Calculated properties

| Formula | Space group | measured | Theory | Result |
|---|---|---|---|---|
| Ru3Co | No. 187 | - | GGA-PBEsol | electron phonon coupling lambda (carriers by spin, minority) 0.48; transport electron phonon coupling (carriers by spin, minority) 0.50 |
| PtBiSe | No. 198 | PtBiSe (pyrite type): superconducting temperature = 1.45 K | r2SCAN meta-GGA | electron phonon coupling lambda 0.47; three lowest branches share of lambda 12 %; superconducting temperature 0.59 K; superconducting temperature anisotropic 0.67 K; superconducting temperature by McMillan's formula 0.69 K; superconducting temperature by Allen and Dynes formula 0.70 K |
| TiHfB4 | No. 191 | - | PBEsol+SOC | electron phonon coupling lambda 0.11; three lowest branches share of lambda 23 %; superconducting temperature 0.00 K; superconducting temperature anisotropic 0.00 K; Sommerfeld coefficient with phonon enhancement 1.8 mJ/(K² mol of formula units); states of both spins at Fermi level 0.12 per eV per atom |
| Zn3Ru2La2 | No. 12 | - | r2SCAN meta-GGA | electron phonon coupling lambda 0.71; three lowest branches share of lambda 41 %; superconducting temperature 2.6 K; superconducting temperature anisotropic 3.2 K; superconducting temperature by McMillan's formula 2.8 K; superconducting temperature by Allen and Dynes formula 2.9 K |
| Ti5S4 | I4/m | - | r2SCAN meta-GGA | electron phonon coupling lambda 0.78; three lowest branches share of lambda 20 %; superconducting temperature 9.2 K; superconducting temperature anisotropic 10 K; superconducting temperature by McMillan's formula 9.7 K; superconducting temperature by Allen and Dynes formula 10 K |
| AuPtPdTi | No. 119 | - | PBEsol+SOC | electron phonon coupling lambda 0.16; three lowest branches share of lambda 26 %; superconducting temperature 0.00 K; superconducting temperature anisotropic 0.00 K; Sommerfeld coefficient with phonon enhancement 4.1 mJ/(K² mol of formula units); states of both spins at Fermi level 0.38 per eV per atom |
| MgMnPt6 | P4/mmm | - | GGA-PBEsol | electron phonon coupling lambda (carriers by spin, minority) 0.34; transport electron phonon coupling (carriers by spin, minority) 0.34 |
| Au2PdMg | No. 123 | - | PBEsol+SOC | electron phonon coupling lambda 0.13; three lowest branches share of lambda 49 %; superconducting temperature 0.00 K; superconducting temperature anisotropic 0.00 K; Sommerfeld coefficient with phonon enhancement 2.1 mJ/(K² mol of formula units); states of both spins at Fermi level 0.20 per eV per atom |